DFT results

GaZnMn₆Nb₆Si₄(21̄1̄2) surface (P3) was studied in DFT-r2SCAN, where its γ_surf equals 2.08 J/m2.

The (001) surface of Sc3Ir4Zn (P4/mmm) was studied in DFT (LDA), where its γ_surf equals 2.47 J/m2.

Within DFT-r2SCAN, ZnCdGe₂AsP₃(3 1 1̄) surface (P1) is found to have a γ_surf of 0.77 J/m2.

type-I clathrate Pt₃Ba₄Si₂₀(1 0 0) surface was studied in DFT-r2SCAN, where its γ_surf equals 1.05 J/m2.

Within DFT-r2SCAN, TaSn₂Pb₄AsO₁₃(1 0 1̄) surface (P2₁) is found to have a γ_surf of 0.74 J/m2.

Within r2SCAN+rVV10, Ge₇SbTe₆(0001) surface (R3̄) is found to have a γ_surf of 0.16 J/m2.

The (100) surface of NbPt2 (Immm) (4.2 Å film) was studied in HSE03+SOC (remark: doubtful: it includes the strain energy of another functional's geometry), where its γ_surf equals 2.46 J/m2.

Within DFT-r2SCAN, RhV(1 0 0) surface (Cmmm) (terminated by half a plane of Rh over V) is found to have a γ_surf of 2.61 J/m2.

Within r2SCAN+rVV10, PuTe₃(0 1 0) surface (Cmcm) (terminated by 2 Te over Pu) is found to have a γ_surf of 0.18 J/m2.

Within DFT-r2SCAN, Nb₇La₈O₂₂(0 1 0) surface (Ccc2) (terminated by NbO₂ over La₂O₂) is found to have a γ_surf of 1.56 J/m2.

TaHfN(1 0 0) surface (P4/nmm) (6.5 Å film) was studied in r2SCAN+D3(BJ)+SOC (remark: doubtful: it includes the strain energy of another functional's geometry), where its γ_surf equals 3.05 J/m2.

Within r2SCAN+rVV10, the (10-10) surface of Ca9Bi3N2 (P-3m1) (ending in half a plane of CaBi over 2 Ca) is found to have a γ_surf of 0.76 J/m2.

L12 Ni₃Co(1 0 0) surface (Pm3̄m) was studied in DFT-r2SCAN, where its γ_surf equals 2.41 J/m2.

Within r2SCAN+D4, B₅N₄P(1 0 0) surface (I4̄) (12.1 Å film) is found to have a γ_surf of 3.90 J/m2.

Within PET-OMat-S (machine-learned potential), α-dirubidium telluride(0 1 0) surface (Pnma) (11.0 Å film) is found to have a γ_surf of 0.18 J/m2.

ε-trinickel nitride(112̄0) surface (4.5 Å film) was studied in DFT-HSE06 (remark: doubtful: it includes the strain energy of another functional's geometry), where its γ_surf equals 1.92 J/m2.

AlCaSiH(112̄0) surface (P3m1) (6.2 Å film) was studied in DFT-r2SCAN, where its γ_surf equals 1.05 J/m2.

Within r2SCAN+rVV10, the (11-22) surface of Tl2W3Te7I6 (P31m) (remark: perhaps lowered by a distortion) is found to have a γ_surf of 0.15 J/m2.

Within DFT-r2SCAN, CsGa₄O₄H₃F₈(1 0 1̄) surface (Cm) is found to have a γ_surf of 0.54 J/m2.

The (10-11) surface of K3I2Br (P-3m1) was studied in r2SCAN+rVV10, where its γ_surf equals 0.25 J/m2.

Within r2SCAN+rVV10, the (01-15) surface of CdZnTeS (R3m) (remark: may be polar) is found to have a γ_surf of 0.64 J/m2.

Within r2SCAN+rVV10, the (100) surface of Na2Ba9Sn3O4 (Cmmm) is found to have a γ_surf of 0.68 J/m2.

Within r2SCAN+rVV10, Zr₂O(112̄0) surface (P3̄m1) (6.5 Å film) is found to have a γ_surf of 2.18 J/m2.

Within PET-OMAD-S (machine-learned potential), Sc₆Sb₅Se(0 1 0) surface (C2/m) (18.3 Å film) is found to have a γ_surf of 1.13 J/m2.